Simulation summary

Formula & Space group & Case & Method & Remark & Surface energy γ [J/m²] & measured \\
\hline
V3Cu2 & I4/mmm & (001) surface, 6.9 Å film & GAM & doubtful: it includes the strain energy of another functional's geometry & 1.99 & - \\
(102)-oriented orthorhombic Pb$_5$Bi$_3$ surface & Amm2 & - & r2SCAN+rVV10 & - & 0.46 & - \\
(101)-oriented orthorhombic Zr$_2$Sn surface & Pnma & - & r2SCAN & - & 1.63 & - \\
ZnAlSbTe & R3m & (10-11) surface & r2SCAN & may be polar & 0.68 & - \\
ZnTe & F-43m & (110) surface & r2SCAN & - & 0.32 & surface energy = 0.56 J/m² ((110) face, fracture energy, fracture experiments) \\
Bi2GeTe4 & R-3m & (0001) surface & r2SCAN+D4 & - & 0.12 & - \\
(10$\bar{1}$0)-oriented NiAs-type LaI surface & - & terminated by I over 2 La & r2SCAN+rVV10 & - & 0.67 & - \\
(100)-oriented FeSi-type RhSn surface & - & - & r2SCAN & - & 1.10 & - \\
ScTe4 & P4/mcc & (100) surface & r2SCAN+rVV10 & perhaps lowered by a distortion & 0.30 & - \\
Eu2VO4 & I4/mmm & (110) surface & r2SCAN & - & 1.20 & - \\
(010)-oriented monoclinic ThTlTe$_2$Br surface & P2$_1$/m & 8.9 Å thick film & r2SCAN & - & 0.42 & - \\
(010)-oriented monoclinic SrCaYRuO$_6$ surface & Pc & - & r2SCAN & - & 1.30 & - \\